Simulation summary

DFT (r2SCAN) run on In₃CoMg₂ [P6₃/mmc] finished: electric field gradient V_zz at Mg = -0.37 ×10²¹ V/m², asymmetry parameter η of the Mg EFG tensor = 0.56, size of the Mg NMR quadrupolar coupling C_Q = 1.80 MHz, highest zero-field quadrupole resonance frequency of the Mg nuclei = 0.511 MHz, electric field gradient V_zz at Co = -5.13 ×10²¹ V/m², asymmetry parameter η of the Co EFG tensor = 0.22
DFT (r2SCAN) run on AlTa₂TiC₂ [P6₃/mmc] finished: electric field gradient V_zz at C = 0.36 ×10²¹ V/m², asymmetry parameter η of the C EFG tensor = 0.00
r2SCAN+rVV10 run on Sr₅Ge₂P₆ [Pbam] finished: electric field gradient V_zz at Ge = -5.96 ×10²¹ V/m², asymmetry parameter η of the Ge EFG tensor = 0.36, size of the Ge NMR quadrupolar coupling C_Q = 28.2 MHz, highest zero-field quadrupole resonance frequency of the Ge nuclei = 4.66 MHz
r2SCAN+rVV10 run on Pu₂YK₃Se₆ [C2/m] finished: electric field gradient V_zz at Y = 1.22 ×10²¹ V/m², asymmetry parameter η of the Y EFG tensor = 0.04
r2SCAN+U run on CuZn11Mo12O48 [P1] finished: electric field gradient V_zz at Cu = -18.6 ×10²¹ V/m², asymmetry parameter η of the Cu EFG tensor = 0.51, size of the Cu NMR quadrupolar coupling C_Q = 98.9 MHz, highest zero-field quadrupole resonance frequency of the Cu nuclei = 51.5 MHz
DFT (r2SCAN) run on AcRu2B2 [Fddd] finished: electric field gradient V_zz at Ac = -13.2 ×10²¹ V/m², asymmetry parameter η of the Ac EFG tensor = 0.39, electric field gradient V_zz at Ru = 13.4 ×10²¹ V/m², asymmetry parameter η of the Ru EFG tensor = 0.44, size of the Ru NMR quadrupolar coupling C_Q = 149 MHz, highest zero-field quadrupole resonance frequency of the Ru nuclei = 43.2 MHz
DFT (r2SCAN) run on Sr2ZnBiN [P4/mmm] finished: electric field gradient V_zz at N = 7.36 ×10²¹ V/m², asymmetry parameter η of the N EFG tensor = 0.00, size of the N NMR quadrupolar coupling C_Q = 3.64 MHz, highest zero-field quadrupole resonance frequency of the N nuclei = 2.73 MHz
r2SCAN+rVV10 run on MnFr₂Te₂S₆ [P3̄c1] finished: electric field gradient V_zz at Te = -39.5 ×10²¹ V/m², asymmetry parameter η of the Te EFG tensor = 0.00, electric field gradient V_zz at S = 20.9 ×10²¹ V/m², asymmetry parameter η of the S EFG tensor = 0.12, size of the S NMR quadrupolar coupling C_Q = 35.2 MHz, highest zero-field quadrupole resonance frequency of the S nuclei = 17.6 MHz
r2SCAN+rVV10 run on TcTl₂Br₂F₄ [C2/m] finished: electric field gradient V_zz at Br = 28.7 ×10²¹ V/m², asymmetry parameter η of the Br EFG tensor = 0.13, size of the Br NMR quadrupolar coupling C_Q = 214 MHz, highest zero-field quadrupole resonance frequency of the Br nuclei = 107 MHz, electric field gradient V_zz at F = 10.7 ×10²¹ V/m², asymmetry parameter η of the F EFG tensor = 0.14
DFT (r2SCAN) run on GaZnPd₂Sr [I4̄m2] finished: electric field gradient V_zz at Sr = 3.79 ×10²¹ V/m², asymmetry parameter η of the Sr EFG tensor = 0.00, size of the Sr NMR quadrupolar coupling C_Q = 27.9 MHz, highest zero-field quadrupole resonance frequency of the Sr nuclei = 4.65 MHz, electric field gradient V_zz at Pd = -4.36 ×10²¹ V/m², asymmetry parameter η of the Pd EFG tensor = 0.55
DFT (r2SCAN) run on Ga₃RhSc₂ [P6₃/mmc] finished: electric field gradient V_zz at Sc = 0.60 ×10²¹ V/m², asymmetry parameter η of the Sc EFG tensor = 0.00, size of the Sc NMR quadrupolar coupling C_Q = 3.19 MHz, highest zero-field quadrupole resonance frequency of the Sc nuclei = 0.684 MHz, electric field gradient V_zz at Rh = 3.54 ×10²¹ V/m², asymmetry parameter η of the Rh EFG tensor = 0.00
r2SCAN+rVV10 run on KYSiSe4 [P21] finished: electric field gradient V_zz at Si = -0.80 ×10²¹ V/m², asymmetry parameter η of the Si EFG tensor = 0.67